First-principles data

* MgHg2Zn2S5 (Imm2): r²SCAN volume 23 Å³/atom
* Ag3AuTeSe (Cm): r2SCAN+rVV10 (remark: doubtful: it includes the strain energy of another functional's geometry) formation energy 0.0 eV/atom
* CaYIr (F-43m): r²SCAN permittivity at 633 nm (ε1) -7.8, permittivity at 633 nm (ε2) 11
* titanium diantimonide (TiSb2) (I4/mcm), (101) surface plane: r²SCAN work function 4.3 eV